Simulation summary

crystal; space group; case; method; remark; result
BaCO3; Pmmn; neutral O vacancy, site 2b at 0.25 0.75 0.22, O-rich; r2SCAN; -; "unrelaxed formation energy 5.07 eV; change of net moment 0.0 μB"
BaIrF6; R-3; neutral F vacancy, F-rich; r2SCAN; -; "unrelaxed formation energy 4.40 eV; change of net moment -1 μB"
B2 HfCo; Pm-3m; neutral Hf vacancy, Hf-rich; r2SCAN; ends as Co on Hf's site beside a vacancy of Co; "unrelaxed formation energy 4.05 eV; change of net moment -0.9 μB"
Y2WO6; P212121; neutral W vacancy, site 4a at 0.07 0.48 0.06, W-rich; r2SCAN; -; unrelaxed formation energy 19.13 eV